DFT results

HSE06 run on Al2Hf2O7 (space group C2/m) finished: conduction-band effective mass = 0.55 m0
r2SCAN+rVV10 run on MoTeSe (space group P-3m1, trigonal) finished: interlayer spacing in the crystal = 6.83 Å, distance of closest approach between atoms of different layers = 3.75 Å
r²SCAN run on Zr2CoGa8 (space group P4/mmm, tetragonal) finished: unscreened Drude plasma energy = 5.02 eV, minimum unscreened ħω_p over polarizations = 3.39 eV, ħω of the lowest plasmon = 15.27 eV, solar absorptance of an opaque sample = 38 %, T_vis of a 10 nm film = 20 %, spectral extent of optical hyperbolicity = 0.00 eV
r²SCAN run on KGe3TaO9 (space group P-6c2, hexagonal) (remark: signs depend on the cell's orientation) finished: SHG coefficient d22 = -0.21 pm/V
r²SCAN run on Rh2O3(III)-type diindium trioxide finished: ν of the strongest IR band = 286 1/cm, intensity of the strongest infrared line = 554 km/mol, sum of infrared (IR) band intensities = 3412 km/mol, ωLO,max = 614 1/cm
r2SCAN+rVV10 run on CoAl(110)–TaN-terminated Ta2N(10−11) (ε-Fe2N structure) interface finished: work of separation = 2.81 J m-2, min(W_sep, 2γ_metal) = 2.81 J m-2, θc = 87 °, interfacial separation = 1.95 Å
MACE-MPA-0 (machine-learned potential) run on Ni2PtCo (space group P4/mmm, tetragonal) finished: lowest ω_opt(Γ) (< 0 if imaginary) = 133.0 1/cm
r²SCAN run on FeP4 (space group P21/c) finished: energy above hull (E_hull) = 66 meV/atom, E_coh per atom = 3.93 eV per atom, density = 4.18 g cm⁻³; vs expt.: FeP4 (monoclinic, P21/c): density = 4.13 g/cm³ (298 K, X-ray density)
BEEF-vdW run on ordered K0.25Rb0.75TlS (space group P3m1, trigonal) finished: heat of formation = -0.8 eV per atom
r2SCAN+rVV10 run on Eu5Cd2Sb5F (space group Cmcm) finished: magnetisation μ0M = 1.11 T, DOS spin polarization at EF = 85 %
r²SCAN run on Ag3Bi3TiS8 (space group R-3m, rhombohedral) (remark: has imaginary modes) finished: largest imaginary phonon frequency = -57 1/cm, phonon cutoff frequency = 286 1/cm
r²SCAN run on Cu3Zn3In (space group R-3m, rhombohedral) finished: total magnetic moment per atom = 0.0 μB/atom
r²SCAN run on Ca2NbN3 (space group Cmc21) finished: rms vibrational amplitude of Ca in the a direction at 298 K = 0.083 Å, Ca rms displacement from equilibrium along b, ⟨u_b²⟩^(1/2), at 298 K = 0.081 Å, u_rms,∥c(Ca, 298 K) = 0.084 Å, rms vibrational amplitude of Nb in the a direction at 298 K = 0.067 Å, Nb rms displacement from equilibrium along b, ⟨u_b²⟩^(1/2), at 298 K = 0.060 Å, u_rms,∥c(Nb, 298 K) = 0.078 Å
r²SCAN run on LiFeP2O7 (space group P-1) finished: density = 3.12 g cm⁻³, energy relative to competing phases = 46 meV/atom, E_coh per atom = 5.24 eV per atom
r²SCAN run on La3NiIr2Sn3 (space group P-62m, hexagonal) finished: unscreened Drude plasma energy = 2.91 eV, minimum unscreened ħω_p over polarizations = 2.37 eV, ħω of the lowest plasmon = 14.14 eV, solar absorptance of an opaque sample = 47 %, T_vis of a 10 nm film = 25 %, spectral extent of optical hyperbolicity = 0.00 eV
r²SCAN run on Ca3Rh7B2 (space group R-3m) finished: avg. Bader charge (Ca) = 1.36 e, avg. Bader charge (Rh) = -0.60 e, avg. Bader charge (B) = 0.07 e
r²SCAN run on aluminium arsenide, interstitial germanium (Ge_i) diffusion, zinc-blende, q = +2 finished: barrier to long-range migration in 3D = 1.60 eV
r²SCAN run on descloizite (lead zinc vanadate hydroxide) finished: energy above hull (E_hull) = 0.0 meV/atom, E_coh per atom = 4.75 eV per atom, density = 6.21 g cm⁻³, E_form (SOC) = -1.877 eV per atom; vs expt.: density = 6.15 g/cm³ (descloizite)
r²SCAN run on GdPdIn (space group P-62m, hexagonal) finished: Gd-5d N(EF) per eV per Gd atom = 0.66, Gd-4f N(EF) per eV per Gd atom = 0.052, Pd-4d N(EF) per eV per Pd atom = 0.15, In-5s N(EF) per eV per In atom = 0.027, In-5p N(EF) per eV per In atom = 0.57
r²SCAN run on CaYAgAu (space group F-43m, cubic) finished: Ca-3d N(EF) per eV per Ca atom = 0.46, Y-4d N(EF) per eV per Y atom = 1.07, Ag-4d N(EF) per eV per Ag atom = 0.057, Au-5d N(EF) per eV per Au atom = 0.082
r2SCAN+rVV10 run on FrRbTe (space group Pnma, orthorhombic) finished: EFG tensor eigenvalue Vzz for Te = 1.07 ×10²¹ V/m², ηQ(Te) = 0.28
r²SCAN run on Y8AgIn3 (space group P6_3mc, hexagonal) finished: average Bader volume of Y = 20.5 Å3, average Bader volume of Ag = 40.6 Å3, average Bader volume of In = 44.8 Å3
PBEsol run on MnAg3 (space group I4/mmm, tetragonal) (remark: not the ground state; without LO-TO splitting) finished: maximum zone-center phonon frequency (no LO-TO splitting) = 189 1/cm
r2SCAN and HSE06 run on silver(II) fluorosulfate (space group P2_1/c, monoclinic) finished: static relative permittivity = 5
r2SCAN with HSE06 band edges run on YSc3O6 (space group P2_1/m, monoclinic), Co_Sc center, Wyckoff 2e, fractional coordinates (0.17, 0.25, 0.59), defect formation energy minimized over allowed chemical potentials finished: charge-state +2 formation energy (EF at the VB maximum) = -0.84 eV, charge-state +1 formation energy (EF at the VB maximum) = -0.44 eV, charge-state 0 formation energy (EF at the VB maximum) = 0.70 eV, charge-state -1 formation energy (EF at the VB maximum) = 2.77 eV, charge-state -2 formation energy (EF at the VB maximum) = 7.00 eV
r²SCAN run on La2MoO6 (space group P-3) finished: density = 6.86 g cm⁻³, energy relative to competing phases = 97 meV/atom, E_coh per atom = 6.48 eV per atom
r²SCAN run on LaVGe3 (space group P63/mmc) finished: vib. free energy (50 K) = 30 meV/atom, vib. free energy (100 K) = 27 meV/atom, vib. free energy (200 K) = 8 meV/atom, vib. free energy (298 K) = -22 meV/atom, vib. free energy (600 K) = -156 meV/atom, vib. free energy (1000 K) = -393 meV/atom
r²SCAN run on Ba2Rh3IrSb4 (space group P-4m2, tetragonal) finished: 5p orbital population per Ba atom (occupied states) = 6.0, EF-referenced center of mass of the occupied Ba 5p partial DOS = -13.31 eV, 4d orbital population per Rh atom (occupied states) = 8.6, EF-referenced center of mass of the occupied Rh 4d partial DOS = -2.41 eV, 5d orbital population per Ir atom (occupied states) = 8.3, EF-referenced center of mass of the occupied Ir 5d partial DOS = -2.68 eV
r²SCAN run on YRhZn (space group Cmcm) finished: heat of formation = -0.7 eV per atom
HSE06 run on c-elemental silicon, Ni_i–As_Si center (remark: As_Si–Ni_i(0) is lower with its parts further apart) finished: spin magnetic moment in the 0 charge state = 1 Bohr magnetons
r²SCAN run on 2H-tantalum disulphide finished: minimum plasma energy over polarizations = 1.19 eV, intermediate-to-maximum principal plasma frequency ratio = 1, solar absorptance αs (flat surface) = 70 %, luminous transmittance in daylight (10 nm film) = 73 %, plasmonic FOM (−Re ε/Im ε) at 633 nm = 0.00, reflectivity at 633 nm = 21 %
r2SCAN with HSE06 band edges run on YInO3 (space group P63cm), Mg on In's site, in the growth that favours it most finished: charge-state -1 formation energy (EF at the VB maximum) = 2.44 eV